Computed values

IrSiY (No. 62); r²SCAN; free-carrier plasma frequency 2.66 eV; RMS Fermi velocity 3.85 ×10⁵ m/s; product of electrical resistivity ρ and carrier mean free path λ 28.2 ×10⁻¹⁶ Ω m²; minimum plasma frequency 2.13 eV; maximum Drude plasma frequency 3.05 eV; resistivity–mean free path product along the best axis 21.1 ×10⁻¹⁶ Ω m²
Ni4P2Ta (No. 136), (211) surface plane, no spin; r²SCAN; surface formation energy 1.9 J/m²
AgTi3 (No. 223), -3% biaxial strain in the (001) plane, other dimensions held; PET-OMat-S (machine-learned potential) (remark: without LO-TO splitting); maximum zone-center phonon frequency (no LO-TO splitting) 310 cm-1
In2Te2Se (I41md); r2SCAN+rVV10; energy above the convex hull 83 meV per atom; energy of cohesion 3.02 eV per atom; ρ_calc 4.68 g/cm³; formation energy per atom including spin-orbit coupling -0.418 eV per atom
Ba8O24Sb4Zr3 (No. 139); r²SCAN; modulus of elasticity in shear 86 GPa; Young's modulus 214 GPa
Ba3Pd2Sb4 (C2/m); r2SCAN+rVV10; avg. Bader vol. (Ba) 28.1 Å³; avg. Bader vol. (Pd) 24.1 Å³; avg. Bader vol. (Sb) 34.8 Å³
AuCu8 (No. 139); r²SCAN; cell parameter a 7.748 Å; c 3.646 Å; ρ_calc 10.70 g/cm³; mean nearest-neighbor separation 2.505 Å; separation of the closest pair of atoms 2.487 Å
amorphous In38Ga36Zn26 oxide; r2SCAN+rVV10 (remark: a learned potential made the glass); volumetric mass density 6.082 g/cm³; Young's modulus 104.571 GPa; mean number of nearest neighbours around a cation 4.866; average distance between bonded atoms 2.029 Å; formation energy -1.809 eV per atom
C14H8N2 (No. 14); r2SCAN+rVV10; energy above the convex hull 190 meV per atom; energy of cohesion 5.63 eV per atom; ρ_calc 1.52 g/cm³
FeZn2 (Cmcm); r2SCAN+DMFT at 600 K with a fixed double counting; resistivity change with the assumed scattering rate scaled by 0.1 6 %; DMFT power factor in the paramagnetic state at 600 K 1.7 μW/(cm K²); κe(600 K) from paramagnetic DMFT 11.4 W/m·K
MgRu4Zr (No. 216); HSE06; volume 16 Å^3/atom
BeN2Ti (No. 156); r2SCANh; volume 9 Å^3/atom